Calculated properties

crystal	symmetry	system	functional	remark	formation energy in the +2 charge state with the Fermi level at the valence band maximum [eV]	formation energy in the 0 charge state with the Fermi level at the valence band maximum [eV]
AgZnPO4	P21	interstitial Zn, at the chemical potentials of the host's decomposition phases	r²SCAN with HSE06 band edges	further charges may be stable	-1.40	3.61